InAl5PSb5 (space group P3m1) | PBEsol | V/N: 28.4 Å³/atom
Ti3MoWAl (space group I4/mmm, #139) | HSEsol | V/N: 15.6 Å³/atom
RuPt2NiAl4 (space group Cmmm, #65) | r2SCAN | V/N: 13.4 Å³/atom
InGa3S4Te2 (space group P1, #1) | HSE06 | V/N: 27.5 Å³/atom
Ti2AlAg (space group P4/mmm) | N12 | V/N: 16.2 Å³/atom
Ru2HfAl (space group P4/mmm) | r2SCAN | V/N: 15.1 Å³/atom
Nb2MoSi6 (space group C222, #21) | LDA | V/N: 13.8 Å³/atom
YAt3 (space group Cmcm, #63) | PET-MAD-S 1.6+D3(BJ) (machine-learned potential) | V/N: 39.0 Å³/atom
Nb3Ni4 (space group I4/mmm, #139) | SG4 | V/N: 13.6 Å³/atom
calcium pyrovanadate (Ca2V2O7) (space group P-1, #2) | r2SCAN+rVV10 | V/N: 12.9 Å³/atom
NbAu5 (space group Cmmm, #65) | HSE06 | V/N: 17.6 Å³/atom
RhPtNiAl3 (space group P3m1, #156), -4.5% equibiaxial strain in (0001) | BEEF-vdW | V/N: 13.0 Å³/atom